{"formula": "CsRhF6", "sg": "R-3", "xc": "r2SCAN meta-GGA", "hole effective mass along [001] [m0]": 12}
{"formula": "La3SbO4Cl4", "sg": "Pmm2", "xc": "r2SCAN meta-GGA", "hole effective mass along [001] [m0]": 1.7, "effective mass of holes in the a direction [m0]": 2.1, "hole effective mass along b [m0]": 9.3}